Calculated properties

[PBE+D3(BJ)] 1T-SnSe2: volume of the conventional unit cell (Z = 1) = 76.75 Å³
[r2SCAN+rVV10] IrPdIn2 (P4/mmm): volume of the conventional unit cell (4 atoms) = 67.48 Å³
[optB88-vdW] hexagonal SnReSe4 (P-6m2, #187): volume of the conventional unit cell (Z = 1) = 144.4 Å³, volume per atom = 24.06 Å³
[GGA-PBE] cubic RuFe (Pm-3m, #221): volume of the conventional unit cell (Z = 1) = 25.94 Å³, volume per atom = 12.97 Å³
[r²SCAN] orthorhombic BaSr2Al2Sn2 (Immm, #71): volume of the conventional unit cell = 465.4 Å³, number of atoms in the cell = 14
[GGA-PBEsol] infinite-layer CaCuO2: volume of the conventional unit cell = 46.12 Å³, number of atoms in the cell = 4
[N12] tetragonal Ba2SeTe (P4/mmm, #123): volume of the conventional unit cell (4 atoms) = 157.4 Å³, volume per atom = 39.36 Å³
[rVV10] monoclinic LaCl (C2/m, #12): volume of the conventional unit cell = 265.0 Å³, number of formula units Z = 4
[SG4] stannite-type Ag2ZnGeS4: volume of the conventional unit cell (16 atoms) = 332.6 Å³
[r²SCAN] rhombohedral Tl2SrCr2O8 (R-3m, #166): volume of the conventional unit cell (hexagonal axes, Z = 3) = 615.4 Å³
[r²SCAN] YMnInS3 (Cmcm): volume of the conventional unit cell = 593.5 Å³, number of atoms in the cell = 24
[GGA-PBEsol] trigonal Hf2Nb3MoC4 (P3m1, #156): volume of the conventional unit cell (Z = 1) = 133.8 Å³, volume per atom = 13.38 Å³
[GGA-PBEsol] monoclinic La4PdIrSn8 (Cm, #8): volume of the conventional unit cell = 733.8 Å³, number of formula units Z = 2
[GGA-PBEsol] hexagonal Hf4SbAs2P (P-6m2, #187): volume of the conventional unit cell = 158.1 Å³, number of atoms in the cell = 8
[GGA-PBEsol] HfZrO4 (P212121, #19): volume of the conventional unit cell = 275.6 Å³, number of atoms in the cell = 24
[r²SCAN] MnNi5Si (P4/mmm): volume of the conventional unit cell (7 atoms) = 80.92 Å³
[r²SCAN] tetragonal Ba3GaO4F (I4/mcm, #140): volume of the conventional unit cell = 613.3 Å³, number of formula units Z = 4, volume per atom = 17.04 Å³
[r2SCAN+rVV10] orthorhombic NaLiI2 (Pna21, #33): volume of the conventional unit cell = 594.6 Å³, number of formula units Z = 4
[r²SCAN] orthorhombic HfSn2SiO8 (Pmmn, #59): volume of the conventional unit cell (24 atoms) = 264.9 Å³
[HSE] orthorhombic InNbO4 (Cmmm, #65): volume of the conventional unit cell = 147.3 Å³, number of formula units Z = 2
[vdW-DF3-opt2] Ba3Al2Si3 (P-62m): volume of the conventional unit cell (Z = 1) = 236.2 Å³
[PET-OMat-S (machine-learned potential)] W3NbSi8 (C2/m): volume of the conventional unit cell = 334.7 Å³, number of formula units Z = 2
[GGA-PBEsol] orthorhombic Pd2Fe3Co2 (Imm2, #44): volume of the conventional unit cell (Z = 2) = 170.9 Å³
[GGA-PBEsol] trigonal TaMo2N3 (P-3m1, #164): volume of the conventional unit cell (12 atoms) = 121.0 Å³, volume per atom = 10.08 Å³
[r2SCAN+rVV10] triclinic C20H17NO (P-1, #2): volume of the conventional unit cell (78 atoms) = 712.1 Å³
[r²SCAN] cubic MnF2 (Pa-3, #205): volume of the conventional unit cell (Z = 4) = 142.9 Å³
[r²SCAN] orthorhombic Y2GaP (Cmcm, #63): volume of the conventional unit cell = 377.3 Å³, number of atoms in the cell = 16, volume per atom = 23.58 Å³
[r²SCAN] orthorhombic BaInF5 (P212121, #19): volume of the conventional unit cell = 398.7 Å³, number of formula units Z = 4
[r²SCAN] triclinic Ca5IrCd4 (P-1, #2): volume of the conventional unit cell = 558.0 Å³, number of formula units Z = 2
[GGA-PBEsol] rhombohedral Au4B (R-3m, #166): volume of the conventional unit cell (hexagonal axes) = 480.5 Å³, number of atoms in the cell = 30
[GGA-PBEsol] tetragonal Zr8GaCo3 (P422, #89): volume of the conventional unit cell (Z = 1) = 217.3 Å³, volume per atom = 18.11 Å³
[WC] PdAu (Pm-3m): volume of the conventional unit cell (2 atoms) = 31.87 Å³